First-principles data

| formula | symmetry | theory | volume [Å^3/atom] |
|---|---|---|---|
| monoclinic La6N5 | C2/m | DFT-r2SCAN | 20.3 |